First-principles data

We ran r2SCAN+rVV10 on aluminum titanium lanthanum oxide glass (Al0.65Ti0.19La0.16O1.595) (remark: a learned potential made the glass) and found that its vibrational entropy at 300 K is 1.92 k_B per atom and its zero-point energy (ZPE) is 81.8 meV atom⁻¹.
We ran r²SCAN on TaPd6In (P4/mmm) and found that its distance to the convex hull is 0.0 meV atom⁻¹, its cohesive energy is 4.91 eV atom⁻¹, its total DOS at the Fermi energy is 0.12 per eV per atom, its bare electronic specific heat coefficient γ is 2.24 mJ/(mol K²), its density is 12.46 g/cm3 and its DFT+SOC formation energy is -0.537 eV atom⁻¹.
When InPtRuZr (F-43m) is calculated with r²SCAN, the distance to the convex hull is 74 meV atom⁻¹, the cohesive energy is 5.68 eV atom⁻¹, the total DOS at the Fermi energy is 0.39 per eV per atom, the bare electronic specific heat coefficient γ is 3.68 mJ/(mol K²), the density is 11.95 g/cm3 and the DFT+SOC formation energy is -0.652 eV atom⁻¹.
We ran r²SCAN on MnHgCu2Se4 (I-42m) and found that its distance to the convex hull is 40 meV atom⁻¹, its cohesive energy is 3.07 eV atom⁻¹, its total DOS at the Fermi energy is 0.37 per eV per atom, its bare electronic specific heat coefficient γ is 6.96 mJ/(mol K²), its density is 6.28 g/cm3 and its DFT+SOC formation energy is -0.374 eV atom⁻¹.
We ran a learned potential, harmonic, on a structure that the potential relaxed and DFT didn't on LiBiSe2 (Fd-3m) (element: Li) and found that its edge ratio ν_high/ν_low of the lowest-lying vibrational band gap predicted by an ML potential (1 for a gapless spectrum) is 1.08, its zero-point energy from a machine-learned potential is 23.1 meV atom⁻¹, its vibrational entropy at 298 K from a machine-learning potential is 166.8 J/(mol K), its Li phonon band center (MLIP) is 201 cm-1 and its one-dimensional root-mean-square displacement of lithium at 298 K (MLIP) is 0.190 Å.
We ran r²SCAN on Cu2Bi2CeO4S2 (I4/mmm) and found that its distance to the convex hull is 10 meV atom⁻¹, its cohesive energy is 4.61 eV atom⁻¹, its total DOS at the Fermi energy is 0.46 per eV per atom, its bare electronic specific heat coefficient γ is 11.9 mJ/(mol K²), its density is 7.86 g/cm3 and its DFT+SOC formation energy is -1.479 eV atom⁻¹.
When Cs2Ba2C3O9 (I2_13) is calculated with r²SCAN, the vib. entropy (50 K) is 70 J/(mol K), the vib. entropy (100 K) is 176 J/(mol K), the vib. entropy (200 K) is 326 J/(mol K), the vib. entropy (298 K) is 430 J/(mol K), the vib. entropy (600 K) is 645 J/(mol K) and the vib. entropy (1000 K) is 829 J/(mol K).
When CoMgTeO6 (P-31c) is calculated with r2SCAN+U, the heat capacity at constant volume (50 K) is 13.5 J/(mol K), the heat capacity at constant volume (100 K) is 48.6 J/(mol K), the heat capacity at constant volume (200 K) is 116.1 J/(mol K), the heat capacity at constant volume (298 K) is 158.4 J/(mol K), the heat capacity at constant volume (600 K) is 203.4 J/(mol K) and the heat capacity at constant volume (1000 K) is 216.9 J/(mol K).
When SrPt2Ga2 (I4/mmm) is calculated with r²SCAN, the distance to the convex hull is 64 meV atom⁻¹, the cohesive energy is 4.64 eV atom⁻¹, the total DOS at the Fermi energy is 0.38 per eV per atom, the bare electronic specific heat coefficient γ is 4.50 mJ/(mol K²), the density is 10.53 g/cm3 and the DFT+SOC formation energy is -0.851 eV atom⁻¹.
We ran PBEsol+DMFT on W2Nb2CN3 (Pm) and found that its Sommerfeld coefficient γ is 5.184 mJ/(mol K²).
When Pt3RhW (C2/c) is calculated with r²SCAN, the distance to the convex hull is 34 meV atom⁻¹, the cohesive energy is 6.33 eV atom⁻¹, the total DOS at the Fermi energy is 0.84 per eV per atom, the bare electronic specific heat coefficient γ is 9.90 mJ/(mol K²), the density is 19.4 g/cm3 and the DFT+SOC formation energy is -0.233 eV atom⁻¹.
We ran r²SCAN on AuRh5Sc6 (Cmmm) and found that its distance to the convex hull is 35 meV atom⁻¹, its cohesive energy is 5.57 eV atom⁻¹, its total DOS at the Fermi energy is 0.51 per eV per atom, its bare electronic specific heat coefficient γ is 14.4 mJ/(mol K²), its density is 7.98 g/cm3 and its DFT+SOC formation energy is -1.008 eV atom⁻¹.
When Sn7Ag2Sr3 (P2/m) is calculated with r²SCAN, the distance to the convex hull is 55 meV atom⁻¹, the cohesive energy is 3.23 eV atom⁻¹, the total DOS at the Fermi energy is 0.33 per eV per atom, the bare electronic specific heat coefficient γ is 9.4 mJ/(mol K²), the density is 6.39 g/cm3 and the DFT+SOC formation energy is -0.405 eV atom⁻¹.
We ran r²SCAN on AuScSi (P6_3mc) and found that its distance to the convex hull is 0.0 meV atom⁻¹, its cohesive energy is 4.84 eV atom⁻¹, its total DOS at the Fermi energy is 0.15 per eV per atom, its bare electronic specific heat coefficient γ is 1.02 mJ/(mol K²), its density is 8.40 g/cm3 and its DFT+SOC formation energy is -0.834 eV atom⁻¹.
When AlPdTi (P6_3/mmc) is calculated with r²SCAN, the distance to the convex hull is 0.0 meV atom⁻¹, the cohesive energy is 4.82 eV atom⁻¹, the total DOS at the Fermi energy is 0.63 per eV per atom, the bare electronic specific heat coefficient γ is 4.44 mJ/(mol K²) and the density is 6.54 g/cm3.
We ran r2SCAN+rVV10 on SiCaON glass (26.3 at.% Si, 14.8 at.% Ca, 41.8 at.% O and 17.1 at.% N) (remark: a learned potential made the glass) and found that its vibrational entropy at 300 K is 1.85 k_B per atom and its zero-point energy (ZPE) is 92.2 meV atom⁻¹.